First-principles data

Formula, Space group, Case, Functional, Remark, Result, experimental value
Ta3Rh4Pd, Pmma, -, DFT (r2SCAN), -, absorption of a small sphere in water (400 to 700 nm) 10 μm²/μm³; absorption of a small sphere in water (700 to 1350 nm) 3.8 μm²/μm³, -
Sr2Pt3AuAl4, P-4m2, -, DFT (r2SCAN), -, mean Bader basin volume (Sr) 17.9 Å³; mean Bader basin volume (Pt) 34.7 Å³; mean Bader basin volume (Au) 28.2 Å³; mean Bader basin volume (Al) 8.4 Å³, -
PrPtSb, P63mc, -, DFT (r2SCAN), -, ratio of the second-greatest to the greatest of the three principal plasma energies 1; share of sunlight that a flat surface absorbs 51 %; transmittance of daylight through a film 200 nm thick 0.00 %; plasmonic quality −ε1/ε2 at 555 nm 0.00; reflectance at 555 nm 48 %; contrast of the reflectance between polarisations at 555 nm 7 points, -
La2ZnIn, Fm-3m, -, DFT (r2SCAN), the magnetic order is undecided, largest atomic moment 0.15 μB; magnetisation 0.07 T; size of the spin polarisation at Fermi level 8 %; lead of parallel spins over the best other order 1 meV per magnetic atom, -
Pd5InTe, P4/mmm, -, DFT (r2SCAN), -, unscreened plasma energy of free electrons 3.52 eV; least unscreened plasma energy over polarisations 3.43 eV; plasmonic quality −ε1/ε2 at 633 nm 0.55; sunlight absorbed by an opaque piece 36 %; daylight through a 10 nm film 24 %; width of hyperbolic range 0.00 eV, -
BaTiO3 (barium titanate), Amm2, +3.38% shear strain between [100] and [001], DFT (r2SCAN), -, lowest optical phonon at the zone centre (negative if imaginary) 162.2 cm⁻¹; mean electronic relative permittivity 5.212; long-wavelength refractive index (mean over directions) 2.283, "unstrained BaTiO3 (P4mm): electronic permittivity = 5.76 (approximate, square of visible refractive index 2.4); unstrained BaTiO3 (orthorhombic, Amm2): refractive index = 2.395 (at 589 nm, least principal value)"
Pd2Sn, Pnma, -, DFT (r2SCAN), -, superconducting temperature at other mu star (0.10) 0.22 K; superconducting temperature at other mu star (0.16) 0.00 K, -
Mo2AlSi3, P1, -, DFT (r2SCAN), -, volume 13.7 Å³/atom, -
HfTaIr2, P4/mmm, -, DFT (r2SCAN), -, colour CIELAB (L*) 74; colour CIELAB (a*) -1; colour CIELAB (b*) -7; colour CIELAB (C*) 7, -
Pd4AuTe, Cmmm, -, DFT (r2SCAN), -, absorption of a small sphere in water (400 to 700 nm) 20 μm²/μm³; absorption of a small sphere in water (700 to 1350 nm) 4.3 μm²/μm³, -
K3Pm2TbTe6, C2/m, -, r2SCAN+rVV10, -, electron density of states mass 1.3 m_e; effective density of conduction states at 300 K 3.8e+19 per cm³; distance to the next conduction band 0.23 eV; hole mass 0.53 m_e; hole density of states mass 1.0 m_e; effective density of valence states at 300 K 2.5e+19 per cm³, -
ordered Cs0.5K0.5Cl3, P2/m, -, r2SCAN+rVV10, -, hole mass (at 20° from [101]) 4.9 m_e; hole mass (at 5° from [10−1]) 7.9 m_e; hole mass (along b) 13 m_e, -
TiZn3, Pmmn, -, DFT (r2SCAN), -, resistivity times mean free path along worst axis 19.6 ×10⁻¹⁶ Ω m², -
Tl2RaS2, R-3m, -, r2SCAN+rVV10, -, distance to the next valence band 1.13 eV, -
YFeBC, P4/nmm, -, DFT (r2SCAN), -, reflectance (450 nm) 43 %; reflectance (550 nm) 45 %; reflectance (633 nm) 44 %; reflectance (650 nm) 43 %, -
Ta11Cr, Cmmm, at 4 GPa, MACE-MPA-0 (machine-learned potential), -, volume 17.3 Å³/atom, -
C24H26N4Ni2O16, P-1, -, r2SCAN+rVV10, -, electron mass (at 3° from b) 8.2 m_e; electron mass (at 15° from [10−1]) 30 m_e; electron mass (at 24° from [111]) 39 m_e, -
Ni5Pt2GaSi2, P4/mbm, -, DFT (r2SCAN), -, absorption of a small sphere in water (400 to 700 nm) 18 μm²/μm³; absorption of a small sphere in water (700 to 1350 nm) 3.7 μm²/μm³, -
CdZn5S4Se2, P3m1, -, Stillinger-Weber (force field), -, shear modulus (Hill average) 33.70 GPa; Young's modulus (Hill average) 88.73 GPa; elastic constant C11 125.1 GPa; elastic constant C12 56.47 GPa; elastic constant C13 56.22 GPa; elastic constant C33 138.3 GPa, -
Ir2GeSb, Pmc21, -, DFT (r2SCAN), -, permittivity at 633 nm (ε1) 16; permittivity at 633 nm (ε2) 18, -
LaNbO4 (lanthanum niobate), P2/c, -, r2SCAN shifted to the HSE06 gap, -, onset of direct absorption at 1 per μm 5.35 eV; calculated onset above band gap 0.40 eV; onset of direct absorption at 10 per μm 5.67 eV; direct absorption at 589 nm 0.00 per μm; efficiency of an ideal solar cell 0.5 μm thick by direct absorption 0.0 %, -
LaThPb6, P4/mmm, -, G₀W₀@r2SCAN, -, lifetime of electrons at 2 eV by G0W0 7.5 fs; inelastic mean free path of electrons at 2 eV by G0W0 0.8 nm; inelastic mean free path of electrons at 5 eV by G0W0 0.7 nm; lifetime of holes at 2 eV by G0W0 6.8 fs; inelastic mean free path of holes at 2 eV by G0W0 4.4 nm, -
Ti5Sb3P, P63/mcm, -, DFT (r2SCAN), -, states at Fermi level with spin-orbit coupling 0.70 per eV per atom, -
Cs2Ce(AsO4)2, I41/amd, -, hybrid DFT (HSE06), -, calculated band gap 3.05 eV, -